We ran DFT (PBEsol) on Mo2F5 (C2/c) (remark: not the ground state) and found that its unit cell volume (28 atoms) is 435.9 Å³.
We ran rigid-ion Morse (force field) on NiO (nickel oxide) (R-3m) and found that its cell volume (hexagonal axes, Z = 3) is 55.16 Å³.
When AgPtMo2 (Pmm2) is calculated with EAM (force field), the unit cell volume is 66.72 Å³ and the number of formula units Z is 1.
We ran rev-vdW-DF2 on TaTiC2 (Pmmn) and found that its unit cell volume (Z = 2) is 85.08 Å³.
When ZnGeAs2 (zinc germanium arsenide) (R3m) is calculated with PET-MAD-S 1.6 (machine-learned potential), the unit cell volume (hexagonal axes, Z = 3) is 273.8 Å³.
We ran DFT (r2SCAN) on Pt2MgSi2 (Cmcm) and found that its unit cell volume (Z = 4) is 328.3 Å³.
When ZrMnO3 (R-3) is calculated with DFT (PBEsol), the unit cell volume (hexagonal axes, 30 atoms) is 359.2 Å³ and the volume per atom is 11.97 Å³.
We ran DFT (PBEsol) on Cd2SiGeO6 (R-3) and found that its unit cell volume (hexagonal axes) is 294.3 Å³ and its number of formula units Z is 3.
When CrV2B6 (P6/mmm) is calculated with TM, the conventional cell volume is 69.01 Å³, the number of atoms in the cell is 9 and the volume per atom is 7.667 Å³.
When In3CuLu (I4mm) is calculated with PET-MAD-S 1.6 (machine-learned potential), the cell volume (10 atoms) is 220.4 Å³.
When Pt2Ta (I4/mmm) is calculated with TM, the conventional cell volume is 95.85 Å³, the number of atoms in the cell is 6 and the volume per atom is 15.97 Å³.
When NbHfO4 (I-4m2) is calculated with MACE-MPA-0 (machine-learned potential), the unit cell volume is 165.3 Å³, the number of atoms in the cell is 12 and the volume per atom is 13.77 Å³.
When Sc3S4 (I4/mmm) is calculated with DFT (r2SCAN), the unit-cell volume (14 atoms) is 275.5 Å³ and the volume per atom is 19.68 Å³.
When PtZrSi (P-62m) is calculated with LAK, the volume of the conventional unit cell (Z = 3) is 151.1 Å³.
When K2Te3 (Pnma) is calculated with PBE+D3(BJ), the conventional cell volume (Z = 4) is 724.0 Å³.
We ran SCAN on La2RhNiB2N2 (P-4m2) and found that its cell volume V is 106.7 Å³, its number of atoms in the cell is 8 and its volume per atom is 13.34 Å³.
When InLuO3 (Pnma) is calculated with r2SCAN+D4, the conventional cell volume is 250.3 Å³ and the number of atoms in the cell is 20.
When Al8Cu2Ni5Co (Cmmm) is calculated with DFT (PBEsol), the volume of the conventional unit cell is 381.9 Å³ and the number of formula units Z is 2.
When Zn2SeTe (I-42d) is calculated with DFT (PBEsol), the cell volume V (16 atoms) is 400.8 Å³.
We ran DFT (r2SCAN) on Ga3Zn2Ca3 (Cmcm) and found that its unit cell volume (32 atoms) is 705.9 Å³.
We ran DFT (PBEsol) on c-silicon and found that its unit cell volume (8 atoms) is 160.4 Å³.
We ran DFT-LDA on Ag2TlCsBr4 (I222) and found that its cell volume (Z = 2) is 474.4 Å³ and its volume per atom is 29.65 Å³.
We ran DFT (r2SCAN) on FeNi2Au (R-3m) and found that its unit cell volume (hexagonal axes, 12 atoms) is 156.4 Å³ and its volume per atom is 13.03 Å³.
When cubic SRO is calculated with DFT (PBEsol), the unit-cell volume is 59.71 Å³ and the number of atoms in the cell is 5.